First-principles data

CoS3Sb (space group Pnma), point defect V_S, Wyckoff position 4c at (0.28, 0.25, 0.21), growth conditions giving the defect its lowest formation energy by r2SCAN with HSE06 band edges (remark: further charges may be stable) => formation energy with Fermi level in mid gap 1.23 eV
Ba2CaO6Te (space group Fm-3m), point defect V_O, defect formation energy minimized over growth conditions by r2SCAN with HSE06 band edges (remark: further charges may be stable) => formation energy with Fermi level in mid gap 1.61 eV
delafossite silver indium oxide (space group R-3m), point defect Ni_In, equilibrated with the crystal's decomposition phases by r2SCAN with HSE06 band edges => formation energy with Fermi level in mid gap 0.68 eV
Ba7Zr(BO3)6 (space group R-3), F on O's site, site 18f at 0.04 0.87 0.17, in the growth that favours it most by r2SCAN with HSE06 band edges (remark: further charges may be stable) => formation energy with Fermi level in mid gap 0.46 eV
BiGaTe (space group Cm), Sb on Te's site, site 2a at 0.25 0 0.68, in the growth that favours it most by r2SCAN+rVV10 with HSE06 band edges => formation energy with Fermi level in mid gap 0.41 eV
Ca2S5Sb2 (space group P2_1/c), point defect V_Sb, 4e (0.12, 0.74, 0.57), under optimal growth conditions for forming this defect by r2SCAN+rVV10 with HSE06 band edges => formation energy with Fermi level in mid gap 0.95 eV
SSe4Zn5 (space group R3m), point defect Li_Zn, lattice site 3a (0 0 0), growth environment most favourable for its incorporation by r2SCAN with HSE06 band edges => formation energy with Fermi level in mid gap -0.29 eV
Cd2SeS (space group P3m1), S vacancy, in the growth that favours it most by r2SCAN+rVV10 with HSE06 band edges (remark: further charges may be stable) => formation energy with Fermi level in mid gap 1.34 eV